Computed values

Crystal; Symmetry; Theory; Remark; Formation energy per atom [eV per atom]
Np3YRb2O12; P-1, triclinic; r²SCAN+U; -; -2.86
WMo3; P21/m; DFT-LDA; doubtful: it includes the strain energy of another functional's geometry; 0.38
CuMnO3F; Imma; r²SCAN+U; -; -1.43
Ti6Ir5Pd; C2/m; r2SCAN meta-GGA; -; -0.88